DFT (r2SCAN) gives Cs$_3$Mn$_2$Br$_8$ (R$\bar{3}$m) a molecular-field ordering temperature of 169 K and a Curie–Weiss temperature of 168 K.
DFT (r2SCAN) predicts that Sr$_3$La$_3$Zn$_2$RuO$_{12}$ (Cm) has a molecular-field ordering temperature of 32 K and a Curie–Weiss temperature of -36 K.
DFT (r2SCAN) predicts that Ti$_4$Pd$_5$Zn (P4/mmm) has a molecular-field ordering temperature of 319 K and an energy span of the magnon dispersion of 569 meV.